{"compound": "monoclinic Y2NBr2Cl", "space_group": "C2/m", "method": "r2SCAN+rVV10 shifted to the HSE06 gap", "real part of the refractive index at 589 nm with the electric field 18° off the a axis": 2.09, "refractive index nb at 589 nm": 2.13, "RI at 589 nm (47° from the c axis)": 2.15}
{"compound": "Na2CuSb2", "space_group": "C2/m", "method": "r2SCAN+rVV10", "average Bader volume of Na [Å^3]": 9.9, "average Bader volume of Cu [Å^3]": 19.5, "average Bader volume of Sb [Å^3]": 40.5}
{"compound": "hexagonal CmHBr2", "space_group": "P63/mmc", "method": "r2SCAN+rVV10", "magnitude of CQ(Br) [MHz]": 25.7, "highest Br NQR frequency [MHz]": 12.8}
{"compound": "theta-Al2O3", "system": "vacancy–Ga defect pair (V_Al–Ga_Al)", "method": "r²SCAN", "binding energy of the complex for Ga_Al^× + V_Al^× → (Ga_Al–V_Al)^× (positive if bound) [eV]": -0.19, "binding energy of the complex for Ga_Al^× + V_Al′ → (Ga_Al–V_Al)′ (positive if bound) [eV]": -0.14, "binding energy of the complex for Ga_Al^× + V_Al′′ → (Ga_Al–V_Al)′′ (positive if bound) [eV]": 0.14}